When Pt₃Rh in P6₃/mmc is calculated with r2SCAN, the unit-cell volume is 120.0 Å³ and the number of atoms in the cell is 8.
We ran r2SCAN+SOC on Ga₄HfSb₄Ti₃ in I4mm and found that its unit-cell volume (24 atoms) is 475.6 Å³.
We ran r2SCAN on Al₂Si in Cmcm and found that its unit-cell volume (Z = 52) is 2685 Å³.
We ran r2SCAN on MoSi2-type AlAu₂ and found that its unit-cell volume is 98.25 Å³, its number of atoms in the cell is 6 and its volume per atom is 16.37 Å³.
When ReS₂TaTe₂ in P-6m2 is calculated with PBE+D3(BJ), the unit-cell volume (Z = 1) is 119.7 Å³ and the volume per atom is 19.95 Å³.
When S₃Se₃Sn₂Ta in Cm is calculated with PBE+D3(BJ), the unit-cell volume is 419.8 Å³ and the number of atoms in the cell is 18.
When Hf4AuN2S in P-6m2 is calculated with optB88-vdW, the unit-cell volume is 121.3 Å³ and the number of atoms in the cell is 8.
When Ca5Bi3O in I4/mcm is calculated with r2SCAN+rVV10, the unit-cell volume is 1012 Å³ and the number of formula units Z is 4.